DFT results

Q: What does HSE06 give for Cd substituting for Ag (site 3 of 7) in Ag7Al3 (Pm) (1 in 28) (remark: doubtful: it includes the strain energy of another functional's geometry)?
A: The substitution energy is -0.09 eV.

Q: What does PBEsol give for the point defect Hg_Zn (site 5 of 6) in Zn₆STe₅ (Pm, #6) (1-in-12 replacement)?
A: The substitution energy is 0.73 eV.

Q: What does HSE06 give for the point defect Si_C in Y₂CS (P6₃/mmc, #194) (1-in-8 replacement) (remark: doubtful: it includes the strain energy of another functional's geometry)?
A: The substitution energy is 1.07 eV.

Task: estimate the r2SCAN+D3(BJ)-ATM+SOC result for Si substituting for P (site 1 of 4) in In2PAs (R3m) (1 in 12) (remark: doubtful: it includes the strain energy of another functional's geometry).
Answer: substitution energy 1.82 eV

Task: estimate the r2SCAN result for Hf substituting for Ti in Ti2GaN (P63/mmc) (1 in 16).
Answer: substitution energy 0.44 eV

Q: What does PBEsol give for In substituting for Al (site 3 of 4) in Ga3Al4As2Sb5 (P1) (1 in 8)?
A: The substitution energy is 0.27 eV.

Q: What does LDA give for Mn substituting for Cu in Cu2ZnSnSe4 (I-42m) (1 in 8) (remark: doubtful: it includes the strain energy of another functional's geometry)?
A: The substitution energy is 0.55 eV.

Task: estimate the PBEsol result for the point defect Ni_Mg in MgVO₃ (Cmcm, #63) (1-in-6 replacement).
Answer: substitution energy 4.66 eV

Q: What does r2SCAN give for the point defect Al_Ga in Mg₁₄InGa (P4/mmm, #123) (1-in-4 replacement)?
A: The substitution energy is 0.33 eV.

Task: estimate the PBEsol result for Zn substituting for Cd in wurtzite CdTe (P63mc) (1 in 18).
Answer: substitution energy 0.03 eV

Q: What does HSE06 give for the point defect Ir_Zr in ZrV₂O₇ (Pa-3, #205) (1-in-4 replacement)?
A: The substitution energy is 9.50 eV.

Q: What does r2SCAN+D3(BJ)-ATM give for the point defect C_N in La₃NTe₃ (C2/m, #12) (1-in-4 replacement)?
A: The substitution energy is 3.91 eV.

Task: estimate the PET-OMat-S (machine-learned potential) result for the point defect Ag_Cu (site 1 of 2) in Cu₄Ga₃AlO₈ (P2/m, #10) (1-in-8 replacement).
Answer: substitution energy 0.52 eV

Q: What does SevenNet-l3i5 (machine-learned potential) give for the point defect Pb_Si in V₃Mn₄Si (R-3m, #166) (1-in-4 replacement)?
A: The substitution energy is 3.72 eV.

Q: What does MACE-MPA-0 (machine-learned potential) give for In substituting for Ga (site 1 of 2) in Zn3Ga2Ge3N8 (Cmm2) (1 in 4)?
A: The substitution energy is 1.47 eV.

Task: estimate the PBEsol result for the point defect Ge_Sb in LiTl₂SbCl₆ (C2/m, #12) (1-in-4 replacement).
Answer: substitution energy 0.68 eV

Task: estimate the LDA result for Cd substituting for Hf in Hf2S (P63/mmc) (1 in 16) (remark: doubtful: it includes the strain energy of another functional's geometry).
Answer: substitution energy 1.39 eV

Task: estimate the PBEsol result for Ni substituting for Ag in AgGaTe2 (I-42d) (1 in 8).
Answer: substitution energy 0.60 eV

Q: What does r2SCAN give for the point defect Au_Al in rhombohedral perovskite BiAlO₃ (1-in-8 replacement)?
A: The substitution energy is 10.46 eV.

Q: What does vdW-DF3-opt1 give for Ta substituting for Ti in CaTi2O4 (Cmcm) (1 in 12) (remark: doubtful: it includes the strain energy of another functional's geometry)?
A: The substitution energy is 2.18 eV.

Q: What does PBEsol give for a K atom occupying a Rb lattice site in rubidium copper oxide (RbCuO2) (C2/c, monoclinic) (1-in-8 replacement)?
A: The substitution energy is -0.02 eV.

Q: What does r2SCAN give for the point defect Sb_Pt in TiPtTe₄ (P-3m1, #164) (1-in-4 replacement) (remark: doubtful: it includes the strain energy of another functional's geometry)?
A: The substitution energy is 1.63 eV.

Task: estimate the PBEsol result for the point defect Se_S (site 2 of 2) in Y₆As₂PS₃ (P-1, #2) (1-in-9 replacement).
Answer: substitution energy 0.53 eV

Task: estimate the r2SCAN+rVV10 result for the point defect Po_Te (site 1 of 2) in W₂S₂SeTe (P3m1, #156) (1-in-8 replacement).
Answer: substitution energy 0.74 eV

Q: What does vdW-DF-cx give for Sb substituting for Si in ZnTiSiO5 (Cc) (1 in 4) (remark: doubtful: it includes the strain energy of another functional's geometry)?
A: The substitution energy is 6.71 eV.

Task: estimate the HSE06 result for the point defect Ni_Cu in BaCu₂Ga₅ (Immm, #71) (1-in-8 replacement).
Answer: substitution energy -0.63 eV

Q: What does r2SCAN give for Ca substituting for Hf in 1T-HfTe2 (P-3m1) (1 in 9) (remark: doubtful: it includes the strain energy of another functional's geometry)?
A: The substitution energy is 0.21 eV.

Task: estimate the r2SCAN+D3(BJ) result for the point defect Sc_Zr in ZrGeSSe₃ (Cmc2₁, #36) (1-in-6 replacement).
Answer: substitution energy 0.48 eV

Q: What does r2SCAN give for the point defect Sr_La in LaCoIn₅ (P4/mmm, #123) (1-in-4 replacement) (remark: doubtful)?
A: The substitution energy is 0.87 eV.

Task: estimate the vdW-DF result for the point defect Ta_Sc in Sc₂IrAl (Fm-3m, #225) (1-in-16 replacement) (remark: doubtful: it includes the strain energy of another functional's geometry).
Answer: substitution energy 1.12 eV

Q: What does r2SCAN+D3(BJ)-ATM give for the point defect In_Zn (site 2 of 2) in BeHgZn₂Te₄ (I-4, #82) (1-in-10 replacement) (remark: doubtful)?
A: The substitution energy is 1.18 eV.

Q: What does HSE06 give for the point defect Zr_Y in YZnNiGe₂ (I-4m2, #119) (1-in-5 replacement)?
A: The substitution energy is 1.14 eV.